Within r2SCAN + spin-orbit coupling, hole transport in Zn₃InGaO₆ [R3m, #160] is found to have a thermoelectric power at 900 K and a carrier density of 1e+18 cm⁻³ of 739 uV/K, a thermoelectric power at 900 K and a carrier density of 1e+19 cm⁻³ of 542 uV/K, a thermoelectric power at 900 K and a carrier density of 1e+20 cm⁻³ of 344 uV/K and a thermoelectric power at 900 K and a carrier density of 1e+21 cm⁻³ of 155 uV/K.